Calculated properties

| formula | symmetry | case | theory | band gap by G0W0 from r2SCAN with spin-orbit coupling [eV] | splitting of the conduction edge between the spins by G0W0 from r2SCAN with spin-orbit coupling [eV] | margin from the conduction edge up to the lowest empty d level by G0W0 from r2SCAN with spin-orbit coupling [eV] |
|---|---|---|---|---|---|---|
| VB2O4 | #4 | start: r²SCAN | spin-polarised G0W0@r2SCAN (with PBEsol+U's spin-orbit coupling added) | 4.74 | 0.00 | 0.00 |
| Sr2CuF6 (strontium copper fluoride) | #64 | start: r²SCAN | spin-polarised G0W0@r2SCAN (with r2SCAN+U's spin-orbit coupling added) | 6.69 | 1.58 | 0.00 |